{"compound": "C₁₉H₆F₆O₆", "space_group": "P2₁", "method": "r2SCAN+rVV10", "number of electrons in occupied 2p states per F atom": 5.2, "VBM-referenced center of mass of the occupied F 2p partial DOS [eV]": -5.51}
{"compound": "LiCu₂BP₂O₈(OH)₂", "space_group": "P2₁2₁2₁", "method": "r2SCAN+U", "number of electrons in occupied 3d states per Cu atom": 9.2, "VBM-referenced center of mass of the occupied Cu 3d partial DOS [eV]": -3.14, "number of electrons in occupied 1s states per H atom": 0.3, "VBM-referenced center of mass of the occupied H 1s partial DOS [eV]": -6.94, "number of electrons in occupied 2p states per B atom": 1.1, "VBM-referenced center of mass of the occupied B 2p partial DOS [eV]": -6.44}
{"compound": "ordered Hf₀.₅Ti₀.₅CoSb", "space_group": "Pm", "method": "r2SCAN meta-GGA", "number of electrons in occupied 5d states per Hf atom": 3.2, "VBM-referenced center of mass of the occupied Hf 5d partial DOS [eV]": -2.18, "number of electrons in occupied 3d states per Ti atom": 2.9, "VBM-referenced center of mass of the occupied Ti 3d partial DOS [eV]": -1.39, "number of electrons in occupied 3d states per Co atom": 8.1, "VBM-referenced center of mass of the occupied Co 3d partial DOS [eV]": -1.26}
{"compound": "BaCa₂V₂O₈", "space_group": "R-3", "method": "r2SCAN meta-GGA", "number of electrons in occupied 5p states per Ba atom": 5.9, "VBM-referenced center of mass of the occupied Ba 5p partial DOS [eV]": -9.67, "number of electrons in occupied 3d states per V atom": 3.0, "VBM-referenced center of mass of the occupied V 3d partial DOS [eV]": -2.74, "number of electrons in occupied 2p states per O atom": 5.0, "VBM-referenced center of mass of the occupied O 2p partial DOS [eV]": -1.68}
{"compound": "TiGaAl₄", "space_group": "Cmc2₁", "method": "r2SCAN meta-GGA", "number of electrons in occupied 3d states per Ti atom": 3.1, "occupied Ti 3d band center relative to the Fermi level [eV]": -1.58, "number of electrons in occupied 4s states per Ga atom": 1.1, "occupied Ga 4s band center relative to the Fermi level [eV]": -6.52, "number of electrons in occupied 4p states per Ga atom": 2.3, "occupied Ga 4p band center relative to the Fermi level [eV]": -3.83}
{"compound": "La₂Pd₅Ge₂", "space_group": "P4/mmm", "method": "r2SCAN meta-GGA", "number of electrons in occupied 5d states per La atom": 2.0, "occupied La 5d band center relative to the Fermi level [eV]": -2.85, "number of electrons in occupied 4f states per La atom": 0.2, "occupied La 4f band center relative to the Fermi level [eV]": -2.48, "number of electrons in occupied 4d states per Pd atom": 9.3, "occupied Pd 4d band center relative to the Fermi level [eV]": -3.20}
{"compound": "Ca₄PtO₆", "space_group": "R-3c", "method": "r2SCAN meta-GGA", "number of electrons in occupied 5d states per Pt atom": 7.6, "VBM-referenced center of mass of the occupied Pt 5d partial DOS [eV]": -3.89, "number of electrons in occupied 2p states per O atom": 5.2, "VBM-referenced center of mass of the occupied O 2p partial DOS [eV]": -2.64}
{"compound": "NiAu2Zn", "space_group": "P4mm", "method": "r2SCAN meta-GGA", "number of electrons in occupied 3d states per Ni atom": 9.0, "occupied Ni 3d band center relative to the Fermi level [eV]": -1.38, "number of electrons in occupied 5d states per Au atom": 9.8, "occupied Au 5d band center relative to the Fermi level [eV]": -4.65, "number of electrons in occupied 3d states per Zn atom": 10, "occupied Zn 3d band center relative to the Fermi level [eV]": -7.57}
{"compound": "Sr3Rh7P2", "space_group": "R-3m", "method": "r2SCAN meta-GGA", "number of electrons in occupied 4d states per Rh atom": 8.4, "occupied Rh 4d band center relative to the Fermi level [eV]": -2.28, "number of electrons in occupied 3p states per P atom": 3.3, "occupied P 3p band center relative to the Fermi level [eV]": -5.53}
{"compound": "SrSbF", "space_group": "P21/m", "method": "r2SCAN+rVV10", "number of electrons in occupied 5s states per Sb atom": 1.8, "occupied Sb 5s band center relative to the Fermi level [eV]": -9.42, "number of electrons in occupied 5p states per Sb atom": 3.8, "occupied Sb 5p band center relative to the Fermi level [eV]": -2.82, "number of electrons in occupied 2p states per F atom": 5.8, "occupied F 2p band center relative to the Fermi level [eV]": -7.44}
{"compound": "TaNb₆W₅", "space_group": "Immm", "method": "r2SCAN meta-GGA", "number of electrons in occupied 5d states per Ta atom": 3.9, "occupied Ta 5d band center relative to the Fermi level [eV]": -1.78, "number of electrons in occupied 4d states per Nb atom": 4.3, "occupied Nb 4d band center relative to the Fermi level [eV]": -2.05, "number of electrons in occupied 5d states per W atom": 4.9, "occupied W 5d band center relative to the Fermi level [eV]": -1.97}
{"compound": "ordered Mg₀.₅Zn₀.₅Zr₃", "space_group": "P4/mmm", "method": "r2SCAN meta-GGA", "number of electrons in occupied 4d states per Zr atom": 3.3, "occupied Zr 4d band center relative to the Fermi level [eV]": -1.23, "number of electrons in occupied 3d states per Zn atom": 9.9, "occupied Zn 3d band center relative to the Fermi level [eV]": -6.71}
{"compound": "Cu₂FeGeTe₄", "space_group": "I-42m", "method": "r2SCAN+rVV10", "number of electrons in occupied 3d states per Cu atom": 9.8, "VBM-referenced center of mass of the occupied Cu 3d partial DOS [eV]": -2.56, "number of electrons in occupied 3d states per Fe atom": 6.5, "VBM-referenced center of mass of the occupied Fe 3d partial DOS [eV]": -3.19, "number of electrons in occupied 4s states per Ge atom": 1.5, "VBM-referenced center of mass of the occupied Ge 4s partial DOS [eV]": -9.44}
{"compound": "Mn₂Cu₄InSn", "space_group": "R-3m", "method": "r2SCAN meta-GGA", "number of electrons in occupied 5p states per In atom": 3.1, "occupied In 5p band center relative to the Fermi level [eV]": -3.61, "number of electrons in occupied 5s states per Sn atom": 1.5, "occupied Sn 5s band center relative to the Fermi level [eV]": -8.55, "number of electrons in occupied 5p states per Sn atom": 3.6, "occupied Sn 5p band center relative to the Fermi level [eV]": -4.10}
{"compound": "CsEu(CO₃)₂", "space_group": "C2/c", "method": "r2SCAN meta-GGA", "number of electrons in occupied 2p states per C atom": 1.4, "VBM-referenced center of mass of the occupied C 2p partial DOS [eV]": -6.12, "number of electrons in occupied 2p states per O atom": 4.7, "VBM-referenced center of mass of the occupied O 2p partial DOS [eV]": -3.23}
{"compound": "La4PdGa12", "space_group": "Im-3m", "method": "r2SCAN meta-GGA", "number of electrons in occupied 4s states per Ga atom": 1.1, "occupied Ga 4s band center relative to the Fermi level [eV]": -5.88, "number of electrons in occupied 4p states per Ga atom": 1.9, "occupied Ga 4p band center relative to the Fermi level [eV]": -2.95}